First-principles data

According to r²SCAN, Ba<sub>2</sub>InSn<sub>7</sub> [P-4m2, no. 115] has a plasma energy of 4.93 eV, an rms Fermi velocity ⟨v_F²⟩^(1/2) of 8.55 ×10⁵ m/s, a ρ·λ of 18.4 ×10⁻¹⁶ Ω m², a min. plasma freq. of 1.60 eV, a plasma frequency along the direction where it is highest of 5.93 eV and a resistivity × MFP along the best axis of 13.0 ×10⁻¹⁶ Ω m². At the r²SCAN level, In<sub>6</sub>La<sub>5</sub>Y [Immm, no. 71] shows a plasma energy of 2.82 eV, an rms Fermi velocity ⟨v_F²⟩^(1/2) of 4.54 ×10⁵ m/s, a ρ·λ of 33.4 ×10⁻¹⁶ Ω m², a min. plasma freq. of 2.60 eV, a plasma frequency along the direction where it is highest of 3.06 eV and a resistivity × MFP along the best axis of 28.2 ×10⁻¹⁶ Ω m². At the r²SCAN+rVV10 level, Ba<sub>8</sub>Cu<sub>2</sub>Rh [C2/m, no. 12] shows a plasma energy of 1.27 eV, an rms Fermi velocity ⟨v_F²⟩^(1/2) of 2.35 ×10⁵ m/s, a ρ·λ of 77.0 ×10⁻¹⁶ Ω m², a min. plasma freq. of 1.18 eV, a plasma frequency along the direction where it is highest of 1.33 eV and a resistivity × MFP along the best axis of 71.0 ×10⁻¹⁶ Ω m². According to r²SCAN, Pd<sub>5</sub>Pt<sub>5</sub>Y<sub>2</sub> [Pmmm, no. 47] has a plasma energy of 4.61 eV, an rms Fermi velocity ⟨v_F²⟩^(1/2) of 4.31 ×10⁵ m/s, a ρ·λ of 11.3 ×10⁻¹⁶ Ω m², a min. plasma freq. of 3.86 eV, a plasma frequency along the direction where it is highest of 5.23 eV and a resistivity × MFP along the best axis of 8.36 ×10⁻¹⁶ Ω m². At the r²SCAN level, Ca<sub>3</sub>Ga<sub>8</sub>In<sub>3</sub> [Immm, no. 71] shows a plasma energy of 4.86 eV, an rms Fermi velocity ⟨v_F²⟩^(1/2) of 7.82 ×10⁵ m/s, a ρ·λ of 17.5 ×10⁻¹⁶ Ω m², a min. plasma freq. of 3.77 eV, a plasma frequency along the direction where it is highest of 5.48 eV and a resistivity × MFP along the best axis of 14.9 ×10⁻¹⁶ Ω m². At the r²SCAN level, Al<sub>4</sub>Pt<sub>2</sub>Zr [Pnma, no. 62] shows a plasma energy of 3.43 eV, an rms Fermi velocity ⟨v_F²⟩^(1/2) of 4.23 ×10⁵ m/s, a ρ·λ of 19.2 ×10⁻¹⁶ Ω m², a min. plasma freq. of 1.62 eV, a plasma frequency along the direction where it is highest of 5.19 eV and a resistivity × MFP along the best axis of 9.12 ×10⁻¹⁶ Ω m². At the r²SCAN level, AlFe<sub>14</sub>V [Cmmm, no. 65] shows a plasma energy of 3.89 eV, an rms Fermi velocity ⟨v_F²⟩^(1/2) of 3.60 ×10⁵ m/s, a ρ·λ of 14.0 ×10⁻¹⁶ Ω m², a min. plasma freq. of 3.77 eV, a plasma frequency along the direction where it is highest of 4.11 eV and a resistivity × MFP along the best axis of 12.3 ×10⁻¹⁶ Ω m². At the r²SCAN level, Ge<sub>4</sub>Ni<sub>3</sub>TiY<sub>2</sub> [P-4m2, no. 115] shows a plasma energy of 3.17 eV, an rms Fermi velocity ⟨v_F²⟩^(1/2) of 3.88 ×10⁵ m/s, a ρ·λ of 21.9 ×10⁻¹⁶ Ω m², a min. plasma freq. of 1.06 eV, a plasma frequency along the direction where it is highest of 3.81 eV and a resistivity × MFP along the best axis of 15.4 ×10⁻¹⁶ Ω m². At the r²SCAN level, GaGeIr<sub>2</sub>Sr [P4/nmm, no. 129] shows a plasma energy of 4.05 eV, an rms Fermi velocity ⟨v_F²⟩^(1/2) of 5.84 ×10⁵ m/s, a ρ·λ of 17.7 ×10⁻¹⁶ Ω m², a min. plasma freq. of 3.61 eV, a plasma frequency along the direction where it is highest of 4.25 eV and a resistivity × MFP along the best axis of 15.6 ×10⁻¹⁶ Ω m². According to r²SCAN, Ba<sub>5</sub>Si [C2/m, no. 12] has a plasma energy of 1.14 eV, an rms Fermi velocity ⟨v_F²⟩^(1/2) of 2.18 ×10⁵ m/s, a ρ·λ of 89.5 ×10⁻¹⁶ Ω m², a min. plasma freq. of 0.94 eV, a plasma frequency along the direction where it is highest of 1.29 eV and a resistivity × MFP along the best axis of 72.2 ×10⁻¹⁶ Ω m². At the r²SCAN level, Ga<sub>4</sub>LaNi<sub>2</sub>Ru [R-3m, no. 166] shows a plasma energy of 3.99 eV, an rms Fermi velocity ⟨v_F²⟩^(1/2) of 4.60 ×10⁵ m/s, a ρ·λ of 15.1 ×10⁻¹⁶ Ω m², a min. plasma freq. of 2.40 eV, a plasma frequency along the direction where it is highest of 4.59 eV and a resistivity × MFP along the best axis of 11.6 ×10⁻¹⁶ Ω m². At the r²SCAN level, CaNi<sub>2</sub>P<sub>2</sub>Sr [P-3m1, no. 164] shows a plasma energy of 4.56 eV, an rms Fermi velocity ⟨v_F²⟩^(1/2) of 4.69 ×10⁵ m/s, a ρ·λ of 13.5 ×10⁻¹⁶ Ω m², a min. plasma freq. of 0.76 eV, a plasma frequency along the direction where it is highest of 5.56 eV and a resistivity × MFP along the best axis of 9.23 ×10⁻¹⁶ Ω m². At the r²SCAN level, Ca<sub>3</sub>LaZn<sub>8</sub> [R3m, no. 160] shows a plasma energy of 4.14 eV, an rms Fermi velocity ⟨v_F²⟩^(1/2) of 5.21 ×10⁵ m/s, a ρ·λ of 15.8 ×10⁻¹⁶ Ω m², a min. plasma freq. of 3.79 eV, a plasma frequency along the direction where it is highest of 4.30 eV and a resistivity × MFP along the best axis of 14.5 ×10⁻¹⁶ Ω m². According to r²SCAN, BaCa<sub>5</sub>Mg<sub>2</sub> [Immm, no. 71] has a plasma energy of 1.82 eV, an rms Fermi velocity ⟨v_F²⟩^(1/2) of 2.35 ×10⁵ m/s, a ρ·λ of 38.0 ×10⁻¹⁶ Ω m², a min. plasma freq. of 1.60 eV, a plasma frequency along the direction where it is highest of 2.10 eV and a resistivity × MFP along the best axis of 30.8 ×10⁻¹⁶ Ω m². According to r²SCAN, LaIrPd2Al4 [R-3m] has a plasma energy of 4.12 eV, an rms Fermi velocity ⟨v_F²⟩^(1/2) of 5.61 ×10⁵ m/s, a ρ·λ of 16.9 ×10⁻¹⁶ Ω m², a min. plasma freq. of 2.97 eV, a plasma frequency along the direction where it is highest of 4.59 eV and a resistivity × MFP along the best axis of 14.4 ×10⁻¹⁶ Ω m². At the r²SCAN level, Mg2Ni4Ga3 [Cmce] shows a plasma energy of 4.00 eV, an rms Fermi velocity ⟨v_F²⟩^(1/2) of 4.29 ×10⁵ m/s, a ρ·λ of 14.2 ×10⁻¹⁶ Ω m², a min. plasma freq. of 3.61 eV, a plasma frequency along the direction where it is highest of 4.51 eV and a resistivity × MFP along the best axis of 11.4 ×10⁻¹⁶ Ω m². According to r²SCAN, Au<sub>2</sub>SnZn [P2<sub>1</sub>/m, no. 11] has a plasma energy of 7.44 eV, an rms Fermi velocity ⟨v_F²⟩^(1/2) of 11.1 ×10⁵ m/s, a ρ·λ of 10.3 ×10⁻¹⁶ Ω m², a min. plasma freq. of 6.73 eV, a plasma frequency along the direction where it is highest of 7.78 eV and a resistivity × MFP along the best axis of 9.55 ×10⁻¹⁶ Ω m². At the r²SCAN level, AgBa<sub>2</sub>O<sub>6</sub>Te [Fm-3m, no. 225] shows a plasma energy of 2.75 eV, an rms Fermi velocity ⟨v_F²⟩^(1/2) of 3.89 ×10⁵ m/s, a ρ·λ of 25.6 ×10⁻¹⁶ Ω m² and a current spin polarization of -13 %. At the r²SCAN level, In<sub>4</sub>Mg<sub>3</sub>Sr<sub>2</sub> [Cmce, no. 64] shows a plasma energy of 3.67 eV, an rms Fermi velocity ⟨v_F²⟩^(1/2) of 5.46 ×10⁵ m/s, a ρ·λ of 21.3 ×10⁻¹⁶ Ω m², a min. plasma freq. of 2.72 eV, a plasma frequency along the direction where it is highest of 4.47 eV and a resistivity × MFP along the best axis of 15.6 ×10⁻¹⁶ Ω m². According to r²SCAN, Sc2Mg2Ag [I4/mmm] has a plasma energy of 3.88 eV, an rms Fermi velocity ⟨v_F²⟩^(1/2) of 4.36 ×10⁵ m/s, a ρ·λ of 15.4 ×10⁻¹⁶ Ω m², a min. plasma freq. of 2.85 eV, a plasma frequency along the direction where it is highest of 4.30 eV and a resistivity × MFP along the best axis of 13.1 ×10⁻¹⁶ Ω m². At the r²SCAN level, C<sub>3</sub>Sc<sub>2</sub>Sn<sub>3</sub>Ti<sub>4</sub> [C2/c, no. 15] shows a plasma energy of 3.64 eV, an rms Fermi velocity ⟨v_F²⟩^(1/2) of 4.88 ×10⁵ m/s, a ρ·λ of 19.6 ×10⁻¹⁶ Ω m², a min. plasma freq. of 2.27 eV, a plasma frequency along the direction where it is highest of 4.19 eV and a resistivity × MFP along the best axis of 15.5 ×10⁻¹⁶ Ω m². At the r²SCAN level, TaFe2B2 [I4/mmm] shows a plasma energy of 5.08 eV, an rms Fermi velocity ⟨v_F²⟩^(1/2) of 4.81 ×10⁵ m/s, a ρ·λ of 10.2 ×10⁻¹⁶ Ω m², a min. plasma freq. of 4.55 eV, a plasma frequency along the direction where it is highest of 6.01 eV and a resistivity × MFP along the best axis of 7.91 ×10⁻¹⁶ Ω m². According to r²SCAN, Ga<sub>2</sub>InLa<sub>4</sub> [R-3m, no. 166] has a plasma energy of 2.55 eV, an rms Fermi velocity ⟨v_F²⟩^(1/2) of 2.67 ×10⁵ m/s, a ρ·λ of 21.7 ×10⁻¹⁶ Ω m², a min. plasma freq. of 2.37 eV, a plasma frequency along the direction where it is highest of 2.64 eV and a resistivity × MFP along the best axis of 20.7 ×10⁻¹⁶ Ω m². According to r²SCAN, AlY<sub>7</sub> [Fm-3m, no. 225] has a plasma energy of 2.23 eV, an rms Fermi velocity ⟨v_F²⟩^(1/2) of 3.12 ×10⁵ m/s and a ρ·λ of 32.1 ×10⁻¹⁶ Ω m².